Sr2AgCuF8 (space group P-1, No. 2)
functional: r²SCAN
site moments (Ag): 0.58 μB
site moments (Cu): -0.76 μB

La4Ag (space group I4/mmm, No. 139)
functional: r²SCAN
site moments (Ag): -0.04 μB

TlCeS2 (space group R-3m, No. 166)
functional: r2SCAN+rVV10
site moments (Ce): 0.99 μB

CsV(SO4)2 (space group P-3, No. 147)
functional: r2SCAN+U
site moments (V): 1.58 μB

TiCoNi2 (space group I4/mmm, No. 139)
functional: r²SCAN
site moments (Ti): -0.35 μB
site moments (Co): 1.51 μB
site moments (Ni): 0.37 μB

Fr2NbCl6 (space group Fm-3m, No. 225)
functional: r2SCAN+rVV10
site moments (Nb): 0.64 μB

Ca2ScTcO6 (space group P21/c)
functional: r²SCAN
site moments (Tc): 1.12 μB

CuZrF6·4H2O (space group P21/c, No. 14)
functional: r2SCAN+rVV10
site moments (Cu): 0.75 μB

Ca4NiGa (space group C2/c, No. 15)
functional: r²SCAN
site moments (Ni): 0.21 μB

C26H18Br4CuN4O2 (space group P-1, No. 2)
functional: r2SCAN+rVV10
site moments (Cu): 0.54 μB

LiPuS2 (space group R-3m)
functional: r²SCAN
site moments (Pu): 4.72 μB
site moments (S): -0.06 μB

CrCo3Ni (space group P-1, No. 2)
functional: r²SCAN
site moments (Cr): -2.56 μB
site moments (Ni): 0.58 μB

Ge2MoO6 (space group C2/c, No. 15)
functional: r2SCAN+U
site moments (Mo): 1.07 μB

Mn3Cu4Ge2 (space group P-62m)
functional: r²SCAN
site moments (Mn): 3.62 μB
site moments (Ge): -0.12 μB

Co3GaN (space group Pm-3m)
functional: r²SCAN
site moments (Co): 1.05 μB
site moments (Ga): -0.04 μB
site moments (N): 0.15 μB

Mn2CoZnN (space group P4/mmm)
functional: r²SCAN
site moments (Mn): 3.07 μB
site moments (Co): 1.32 μB
site moments (Zn): -0.15 μB
site moments (N): -0.04 μB